DFT results

r2SCAN+rVV10 with HSE06 band edges predicts that monoclinic La₂SiO₅(101̄) grown on ferroelectric orthorhombic HfO₂(110) has a valence band offset of the film with respect to the substrate of 0.26 eV and a conduction band offset of the film with respect to the substrate of 0.46 eV.
r2SCAN+rVV10 with HSE06 band edges predicts that tetragonal ZnSnP₂(101) grown on hexagonal MoSe₂(0001) has a valence band offset of the film with respect to the substrate of -0.172 eV and a conduction band offset of the film with respect to the substrate of 0.144 eV.
r2SCAN+rVV10 with HSE06 band edges gives tetragonal InGaSb₂(100) [zincblende (110)] grown on tetragonal CdZnTe₂(112) [zincblende (110)], fit 4 (remark: not checked against measurements) a valence band offset of the film with respect to the substrate of 0.78 eV and a conduction band offset of the film with respect to the substrate of -0.64 eV.
r2SCAN+rVV10 with HSE06 band edges predicts that tetragonal AlInP₂(100) [zincblende (110)] grown on cubic BeSe(100) has a valence band offset of the film with respect to the substrate of 0.95 eV and a conduction band offset of the film with respect to the substrate of -0.20 eV.
r2SCAN+rVV10 with HSE06 band edges predicts that hexagonal WS₂(0001) grown on rhombohedral CuAlO₂(112̄0) has a valence band offset of the film with respect to the substrate of 0.00939 eV and a conduction band offset of the film with respect to the substrate of -1.98 eV.
r2SCAN+rVV10 with HSE06 band edges predicts that trigonal MgI₂(0001) grown on trigonal CaMg₂As₂(0001) has a valence band offset of the film with respect to the substrate of -3.58 eV and a conduction band offset of the film with respect to the substrate of -1.28 eV.
r2SCAN+rVV10 with HSE06 band edges gives rhombohedral GeSb₂Te₄(0001) grown on rhombohedral TlBiS₂(0001) a valence band offset of the film with respect to the substrate of -0.118 eV and a conduction band offset of the film with respect to the substrate of -0.287 eV.
r2SCAN+rVV10 with HSE06 band edges gives cubic K₂SiF₆(111) grown on 4H SiC(112̄0) a valence band offset of the film with respect to the substrate of -6.00 eV and a conduction band offset of the film with respect to the substrate of 1.06 eV.